Computed values

Crystal; Symmetry; Theory; Remark; Result
BaFeGe2; C2/m; r2SCAN meta-GGA; -; total magnetic moment 0.00 μB/formula unit
Ba₃MnSb₂O₉; C2/c, no. 15; r2SCAN meta-GGA; other calculations of this phase find no net moment; total spin moment 5.00 μB per formula unit
Cu2Te; C2/m; DFT-LDA; -; total magnetic moment 0.00 μB/formula unit
NaCoSi; P4/nmm, no. 129; r2SCAN meta-GGA; -; total spin moment per formula unit 0.00 μB
MgPdIn; F-43m; r2SCAN meta-GGA; -; magnetic moment 0.00 μB per formula unit
Eu₃PtCl₃; I4₁32, no. 214; r2SCAN+rVV10; -; total magnetic moment per formula unit 22.00 μB
BaSb; P-62m; r2SCAN meta-GGA; -; net magnetic moment 0.00 μB per formula unit
CsEu2I5; P21/c; r2SCAN+rVV10; -; magnetic moment 14.0 μB per formula unit
WIr2Co; Ama2; r2SCAN meta-GGA; another spin order may be lower; total spin moment 1.19 μB/formula unit
TiV2Cl6; P-31c; r2SCAN+U+rVV10; -; magnetic moment 0.00 μB/formula unit
KRh₂PS; Pnma, no. 62; r2SCAN+rVV10; -; net moment per formula unit 0.00 μB
PrN; Fm-3m; DFT (PBEsol); other calculations of this phase find no net moment; total magnetic moment 1.84 μB per formula unit
CsCa₃SiAs; P4̄2₁m, no. 113; r2SCAN meta-GGA; -; net magnetic moment 0.00 μB/formula unit
Th₂Sn; P6₃/mmc, no. 194; DFT (PBE); -; magnetic moment 0.00 μB/formula unit
Fe3Pd; Pm-3n; r2SCAN meta-GGA; -; net magnetisation 9.14 μB per formula unit
LaTiTaN₄; P2₁/c, no. 14; r2SCAN meta-GGA; -; total spin moment 0.00 μB per formula unit
Mg₄HfSn₄GeF₃₀; P1̄, no. 2; r2SCAN meta-GGA; -; net magnetisation 0.00 μB per formula unit
CsAg₂PS₄; I222, no. 23; r2SCAN+rVV10; -; magnetic moment 0.00 μB per formula unit
KBa₃Hf₂Nb₂O₁₂; R3̄m, no. 166; r2SCAN+rVV10; the magnetic order is undecided; net magnetic moment 0.00 μB per formula unit
Cs₂CrO₄; C2/m, no. 12; DFT (PBE); -; net moment 0.00 μB/formula unit
CsCdP; P63/mmc; r2SCAN+rVV10; -; total magnetic moment per formula unit 0.00 μB
NbMnP; Pnma, no. 62; DFT (PBEsol); other calculations of this phase find no net moment; magnetic moment per formula unit 1.05 μB
Na₂Li₂TiS₄; I4̄2m, no. 121; r2SCAN+rVV10; -; total spin moment 0.00 μB/formula unit
Dy₂Te₄O₁₁; C2/c, no. 15; HSE06 hybrid DFT; 4f moments left out; total magnetic moment 0.00 μB per formula unit